## TaNb$_3$ (Fm$\bar{3}$m, #225)
r²SCAN results
unit-cell volume: 288.5 Å³
number of formula units Z: 4